1. Cu2CdSnTe3S (Cm): r2SCAN+rVV10 magnetic moment 0.00 μB per formula unit
2. TiCu3O4 (P2/m): HSE06 (remark: other calculations of this phase find no net moment) total magnetic moment 1.00 μB/formula unit
3. Sc3Cu4Ge4 (Immm): PBEsol magnetic moment 0.00 μB/formula unit
4. double perovskite Ca2FeMoO6: r²SCAN magnetic moment 4.0 μB per formula unit
5. FeCo2PdN (P4/mmm): TM magnetic moment 6.29 μB per formula unit
6. Cr3BO6 (Pnma): r²SCAN (remark: the magnetic order is undecided) total magnetic moment 0.00 μB/formula unit
7. CaIr2O6 (Pnma): r²SCAN net moment per formula unit 0.00 μB
8. AlAcF6 (R-3m): r2SCAN+rVV10 total magnetic moment 0.00 μB per formula unit
9. KVH3 (Pm-3m): r2SCAN+rVV10 magnetic moment per formula unit 0.00 μB
10. half-Heusler TiNiSi: PBE total magnetic moment 0.00 μB/formula unit
11. V4Ga3Al (Pm): r²SCAN net magnetic moment per formula unit 0.00 μB
12. BaCr2(SeO3)4 (P-1): r2SCAN+U magnetic moment 0.00 μB per formula unit
13. Fe2RhBO6 (P21/c): r2SCAN+U net magnetic moment per formula unit 0.00 μB
14. iron ditelluride (C2/m): r2SCAN+rVV10 (remark: the magnetic order is undecided) net moment per formula unit 0.7 μB
15. Li4TiS4 (I-4): r2SCAN+rVV10 magnetic moment 0.00 μB per formula unit
16. CeOsSi (P4/nmm): r²SCAN total spin moment 0.00 μB per formula unit
17. SrCa4O4(O2) (I4/mmm): r²SCAN net magnetic moment per formula unit 0.00 μB
18. Mn7Cl12 (P1): r²SCAN magnetic moment 5.00 μB/formula unit
19. MgNiPt2O6 (R3): r2SCAN+U (remark: the magnetic order is undecided) net magnetic moment per formula unit 2.0 μB
20. EuAl2Se4 (Cccm): r²SCAN (remark: the magnetic order is undecided) total spin moment 7.0 μB/formula unit
21. Y3O (R-3c): r²SCAN net magnetic moment 0.00 μB/formula unit
22. Li2TbIn (Fm-3m): PBEsol (remark: 4f moments left out) magnetic moment 0.00 μB/formula unit
23. Gd-211 (Pnma): revPBE+D3 (remark: in its own antiferromagnetic order) total spin moment 0.00 μB/formula unit
24. K2AgCr2O8·2H2O (P-1): r²SCAN net moment 0.00 μB/formula unit
25. Mn2CoPo3 (I-4m2): r²SCAN total magnetic moment 0.00 μB per formula unit
26. UIrB3 (P63/mmc): r²SCAN total magnetic moment 1.54 μB per formula unit
27. SrCaScTaO6 (Pc): r²SCAN net magnetic moment 0.00 μB per formula unit
28. CaPd6Bi (P4/mmm): revTPSS net magnetic moment per formula unit 0.00 μB
29. Sb2Sr2CaFe2O8 (I4/mmm): HSE06 (remark: another spin order may be lower) total magnetic moment 8.01 μB per formula unit
30. Mn2MoS2Se4 (P3m1): PBEsol+SOC (remark: another spin order may be lower) net moment per formula unit 4.38 μB
31. MnCo7As23S (P1): r²SCAN (remark: the magnetic order is undecided) total magnetic moment per formula unit 0.99 μB
32. Hg3Ga2Sn6I14Br2Cl8 (P-1): HSE06+D3 magnetic moment 0.00 μB per formula unit